Task: estimate the r²SCAN+SOC result for Ba₂PbF₆ (space group Immm).
Answer: theoretical direct gap Eg,dir 5.302 eV

Q: What does r²SCAN+rVV10 give for MnH₂Te₂ (space group C2/m)?
A: The theoretical band gap Eg is 0.00 eV.

Q: What does optB88-vdW give for cubic Ti₂C?
A: The net magnetic moment μ is 0.00 μ_B/atom.

Q: What does r²SCAN+SOC give for BaCuSi(100) (space group P4/nmm) (4.2 Å thick film) (remark: doubtful)?
A: The DOS near EF (about ±0.2 eV) is 0.534 states/eV per atom.

Task: estimate the r²SCAN+U result for MnPtCr₂O₈ (space group Cmmm).
Answer: magnitude of the Cr quadrupole coupling constant 16.0 MHz and highest zero-field quadrupole resonance frequency of the Cr nuclei 8.45 MHz

Q: What does r2SCAN give for TiAs₂O₇ (space group P2₁/c) (at 600 kelvin)?
A: The Λ_median of heat-carrying phonons is 4.9 nm, the median velocity of the phonons responsible for heat conduction is 2.5 km/s and the thermal-conductivity-weighted median phonon lifetime is 2.1 ps.

Task: estimate the r2SCAN result for CaLaTi₂O₅N (space group Pc).
Answer: net magnetic moment μ 0.00 μ_B/atom

Task: estimate the r2SCAN result for ZrAuGa (space group C2/m).
Answer: DOS near EF (about ±0.2 eV) 0.662 states/eV per atom, polarization-averaged intraband plasma energy 4.176 eV and directionally averaged resistivity–mean free path product 12.81 10⁻¹⁶ Ω m²